Compound; Symmetry; Functional; Result
orthorhombic ordered InTe0.75Se0.25; Pmn2_1, No. 31; r2SCAN+rVV10; "band centre from the valence band top (filled shells, Te 5p) -2.77 eV; electrons per atom (filled shells, Se 4p) 4.5; band centre from the valence band top (filled shells, Se 4p) -3.17 eV"
triclinic SnIn2ZnCl6; P1, No. 1; r2SCAN+rVV10; "band centre from the valence band top (filled shells, Sn 5s) -5.15 eV; electrons per atom (filled shells, Sn 5p) 1.5; electrons per atom (filled shells, Cl 3p) 5.5; band centre from the valence band top (filled shells, Cl 3p) -2.92 eV"
hexagonal Zn3LaAs3; P6_3/m, No. 176; r2SCAN+rVV10; "band centre from the valence band top (filled shells, As 4s) -11.09 eV; electrons per atom (filled shells, As 4p) 4.4; band centre from the valence band top (filled shells, As 4p) -2.84 eV"
Rb2PaI4Br2; C2/m; r2SCAN+rVV10; "band centre from the valence band top (filled shells, I 5p) -2.75 eV; electrons per atom (filled shells, Br 4p) 5.3; band centre from the valence band top (filled shells, Br 4p) -3.42 eV"
benavidesite (MnPb4Sb6S14); -; DFT (r2SCAN); "band centre from the valence band top (filled shells, Sb 5s) -8.66 eV; electrons per atom (filled shells, Sb 5p) 2.4; electrons per atom (filled shells, S 3p) 4.7; band centre from the valence band top (filled shells, S 3p) -2.85 eV"
rhombohedral C9H27Si3Sn; R32, No. 155; r2SCAN+rVV10; "band centre from the valence band top (filled shells, C 2p) -4.31 eV; electrons per atom (filled shells, H 1s) 0.6; band centre from the valence band top (filled shells, H 1s) -4.70 eV"
orthorhombic HfCuNaTeSe2; Cmcm, No. 63; DFT (r2SCAN); "band centre from the valence band top (filled shells, Te 5p) -3.49 eV; electrons per atom (filled shells, Se 4p) 4.8; band centre from the valence band top (filled shells, Se 4p) -3.89 eV"
cubic AmLiCs2Cl6; Fm-3m, No. 225; r2SCAN+rVV10; band centre from the valence band top (filled shells, Cl 3p) -2.58 eV
tetragonal CoCe2BaS5; I4/mcm, No. 140; DFT (r2SCAN); "band centre from the valence band top (filled shells, Co 3d) -3.08 eV; electrons per atom (filled shells, S 3p) 4.8; band centre from the valence band top (filled shells, S 3p) -3.22 eV"
monoclinic UCrS4; P2/m, No. 10; r2SCAN+rVV10; band centre from the valence band top (filled shells, S 3p) -2.48 eV
monoclinic InMnLaS3; P2_1/m, No. 11; r2SCAN+rVV10; "band centre from the valence band top (filled shells, In 5s) -3.01 eV; electrons per atom (filled shells, In 5p) 1.1; electrons per atom (filled shells, S 3p) 4.8; band centre from the valence band top (filled shells, S 3p) -2.78 eV"
monoclinic MnCeLi2Cl8; P2/m, No. 10; r2SCAN+U+rVV10; band centre from the valence band top (filled shells, Cl 3p) -2.46 eV
cubic InKFr2Cl6; Fm-3m, No. 225; r2SCAN+rVV10; band centre from the valence band top (filled shells, Cl 3p) -0.89 eV
tetragonal GaCuGeTe4; I-4, No. 82; r2SCAN+rVV10; "band centre from the valence band top (filled shells, Ge 4s) -9.57 eV; electrons per atom (filled shells, Ge 4p) 2.5; electrons per atom (filled shells, Te 5s) 1.8; band centre from the valence band top (filled shells, Te 5s) -11.40 eV; electrons per atom (filled shells, Te 5p) 4.3; band centre from the valence band top (filled shells, Te 5p) -2.97 eV"
CeCd2I8; C2/m; r2SCAN+rVV10; band centre from the valence band top (filled shells, I 5p) -1.66 eV
K3AsSe4; Pnma; r2SCAN+rVV10; band centre from the valence band top (filled shells, Se 4p) -1.42 eV